* Pd3AuSn2 in P-3m1, no. 164: r²SCAN principal EFG component V_zz at the Sn site 9.26 ×10²¹ V/m², η of the EFG at Sn 0.00
* Rb3Rh2Br9 in P6_3/mmc, no. 194, at 300 K: r2SCAN+rVV10 κ_L 0.36 W/(m·K), isotopically pure lattice thermal conductivity 0.36 W/(m·K), phonon thermal conductivity κ_ph in grains of size 100 nm 0.33 W/(m·K), phonon thermal diffusivity 0.27 mm²/s, isochoric heat capacity per unit volume 1.33 MJ/(m³ K), anharmonic phonon line width in % of frequency (heat-capacity-weighted average) 6.3